Calculated properties

Formula  Space group  Case  Theory  Remark  Result
Ru  P63/mmc  Pt migration by the vacancy mechanism, hcp, on Ru's site, paired with a vacancy of Ru  r2SCAN  -  E_m in the (0 0 1) plane 2.49 eV; highest transition state energy for dopant hopping 2.39 eV; upper limit of the migration energy for three-dimensional diffusion 2.42 eV; Q_d 5.10 eV; formation energy ΔE_f per vacancy 2.89 eV; binding energy of the solute-vacancy pair (positive when bound) 0.28 eV
BN  -  Cu migration by the interstitial mechanism, hexagonal, charge 0, unpaired electrons: 1  r2SCAN  this method missed its lab check  E_m in the (0 0 1) plane 0.20 eV
4H-silicon carbide  -  diffusion of interstitial Mn, charge state +2, unpaired electrons: 5  RPA+ on HSE06's orbitals  this method missed its lab check  E_m in the (0 0 1) plane 2.39 eV
β-silicon nitride  -  diffusion of interstitial Zn, charge state 0  HSE06  -  migration barrier height along [0 0 1] 0.02 eV